DFT results

[r2SCAN+U] Sr3CaFe4O12 [Amm2]: energy above hull = 12 meV/atom, states at Fermi level = 0.12 per eV per atom, unenhanced Sommerfeld coefficient = 5.4 mJ/(mol K²), density = 5.30 g/cm³
[r2SCAN meta-GGA] SrGe2 [P63mc, #186]: energy above hull = 11 meV/atom, cohesive energy = 3.75 eV/atom, states at Fermi level = 0.08 per eV per atom, unenhanced Sommerfeld coefficient = 0.57 mJ/(mol K²), density = 4.95 g/cm³
[r2SCAN meta-GGA] HfZrTiNi3PdAs4 [Pm, #6]: energy above hull = 28 meV/atom, cohesive energy = 5.01 eV/atom, states at Fermi level = 0.15 per eV per atom, unenhanced Sommerfeld coefficient = 3.7 mJ/(mol K²), density = 8.54 g/cm³, formation energy with spin-orbit coupling = -0.806 eV/atom
[r2SCAN meta-GGA] Sc6Ni5Ag [Cmmm, #65]: energy above hull = 25 meV/atom, cohesive energy = 4.60 eV/atom, states at Fermi level = 0.68 per eV per atom, unenhanced Sommerfeld coefficient = 19.1 mJ/(mol K²), density = 5.69 g/cm³
[r2SCAN meta-GGA] Zr4MnIr3 [I4/mmm, #139]: energy above hull = 114 meV/atom, cohesive energy = 6.60 eV/atom, states at Fermi level = 0.85 per eV per atom, unenhanced Sommerfeld coefficient = 16.00 mJ/(mol K²), density = 11.45 g/cm³, formation energy with spin-orbit coupling = -0.678 eV/atom
[r2SCAN meta-GGA] HfRh5Al4 [P4/mmm]: energy above hull = 27 meV/atom, cohesive energy = 5.90 eV/atom, states at Fermi level = 0.23 per eV per atom, unenhanced Sommerfeld coefficient = 5.5 mJ/(mol K²), density = 9.51 g/cm³, formation energy with spin-orbit coupling = -1.108 eV/atom
[r2SCAN meta-GGA] NpPt6B2 [P6/mmm, #191]: energy above hull = 0.0 meV/atom, cohesive energy = 6.31 eV/atom, states at Fermi level = 0.34 per eV per atom, unenhanced Sommerfeld coefficient = 7.20 mJ/(mol K²), density = 15.87 g/cm³, formation energy with spin-orbit coupling = -0.614 eV/atom
[r2SCAN meta-GGA] MgRu4Sn6 [I-42m, #121]: energy above hull = 45 meV/atom, cohesive energy = 4.35 eV/atom, states at Fermi level = 0.48 per eV per atom, unenhanced Sommerfeld coefficient = 12.3 mJ/(mol K²), density = 8.26 g/cm³, formation energy with spin-orbit coupling = -0.127 eV/atom